DFT results

PET-OMAD-S (machine-learned potential) gives Y4AsTe3 in Cmmm, no. 65 a volume of the conventional unit cell (Z = 2) of 431.9 Å³ and a volume per atom of 26.99 Å³.
r2SCAN predicts that ZnGeCS in Pmm2, no. 25 has a volume of the conventional unit cell of 62.25 Å³, a number of atoms in the cell of 4 and a volume per atom of 15.56 Å³.
r2SCAN predicts that Tl2FeIF4 in Amm2 has a volume of the conventional unit cell (16 atoms) of 337.3 Å³.
r2SCAN predicts that Cs2PtF2Br2 in Pmm2 has a volume of the conventional unit cell of 222.6 Å³ and a number of atoms in the cell of 7.